Simulation summary

When orthorhombic CaSe4Y3 (Cmmm) is calculated with r2SCAN, the volume is 24 Å³/atom. We ran r²SCAN+rVV10 on K3Dy2BiTe6 (C2/m) and found that its nearest neighbours (Dy–Te) is 3.09 Å, its nearest neighbours (Bi–Te) is 3.14 Å and its nearest neighbours (K–Te) is 3.46 Å.